r²SCAN, with independent particles run on PrTa2Si2C [P4/mmm, No. 123] finished: extinction coefficient κ of the film at a wavelength of 365 nm = 2.52, real part of the film's complex refractive index at 365 nm = 3.01
r²SCAN+rVV10, with independent particles run on Ta3MoS8 (tantalum molybdenum sulfide) [Cm, No. 8] finished: extinction coefficient κ of the film at a wavelength of 365 nm = 1.14, real part of the film's complex refractive index at 365 nm = 3.38